Computed values

CuTa₄S₈ (F4̄3m) by r²SCAN → conventional cell volume 974.5 Å³, number of formula units Z 4
Nb₆PdGa (Pm3̄) by SOGGA → conventional cell volume 133.3 Å³, number of atoms in the cell 8
In₅PAs₄ (Cm) by AM05 → volume of the unit cell 565.2 Å³, number of atoms in the cell 20
Al4As2Se3 (P42/mcm) by r2SCAN+rVV10 → volume of the unit cell 875.9 Å³, number of formula units Z 4